First-principles data

* AlInSe2 (P4/mmm): r2SCAN unit cell volume 91.70 Å³, number of formula units Z 1
* ZrHfO4 (R-3m): PBEsol unit cell volume (hexagonal axes, 18 atoms) 193.2 Å³
* KGeI3 (Pm-3m): WC unit cell volume (5 atoms) 200.1 Å³
* Cu4ZnCdGe2S2Se6 (Cm): PBEsol unit cell volume (32 atoms) 680.5 Å³
* Zr4NbGa3 (I4/mmm): PET-OMat-S (machine-learned potential) unit cell volume 309.7 Å³, number of formula units Z 2, volume per atom 19.35 Å³
* CeMoC2 (Pnma): r2SCAN unit cell volume 216.2 Å³, number of atoms in the cell 16
* Sc4Ni3In (R-3m): HSE06 unit cell volume (hexagonal axes, 24 atoms) 417.2 Å³, volume per atom 17.38 Å³
* SC16 GaAs (Pa-3): BEEF-vdW unit cell volume (16 atoms) 358.4 Å³